Simulation summary

With hybrid DFT (HSE06), we obtain for ScCoNiP₂ [I4̄m2, #119] a calculated electronic band gap of 0.00 eV.
Calculations on wurtzite aluminum arsenide [P6₃mc, #186] with an optimally tuned hybrid with spin-orbit coupling yield a calculated electronic band gap of 2.55 eV. In the lab, AlAs (F-43m) shows a band gap of 2.16 eV (approximate).
With hybrid DFT (HSE06), we obtain for Rb₂(H₆TeO₆)(SO₄) [P2₁/c, #14] a calculated electronic band gap of 5.49 eV.
Calculations on C₄H₁₄F₅N₂Sc [Ibam, #72] with hybrid DFT (HSE06) yield a calculated electronic band gap of 8.82 eV.